Simulation summary

[DFT (LDA)] B₂AlP₂Sb (space group #156): lowest zone-centre optic mode frequency (negative when imaginary) = 93.98 1/cm